Calculations on defect chalcopyrite CdIn2Te4 (space group I-4) with vdW-DF3-opt2 yield a unit cell volume (Z = 2) of 493.6 Å³.
Calculations on Pb2HfTiO6 (space group Imm2) with MACE-MPA-0 (machine-learned potential) yield a unit cell volume (20 atoms) of 295.4 Å³.